Rh$_5$Pd (space group P4/mmm) / r2SCAN / volume: 13.9 Å³ per atom
WC$_2$ (space group R$\bar{3}$m) / r2SCAN / volume: 8.5 Å³ per atom